DFT results

With M11, we obtain for Ga₂AlAs₃ (#21) a calculated minimum direct band gap of 5.524 eV. Calculations on C12H18Cd2Cl4N6Te2 (P-1) with vdW-DF3-opt2 yield a calculated minimum direct band gap of 1.881 eV.